| Formula | Space group | Theory | Remark | Result |
|---|---|---|---|---|
| Mn2Cu2AsP | No. 99 | GGA-PBEsol | not the ground state | cell volume V 73.89 Å³; number of formula units Z 1 |
| potassium hafnium molybdenum oxide K2HfMoO6 | No. 123 | GGA-PBEsol | - | cell volume V (10 atoms) 129.3 Å³ |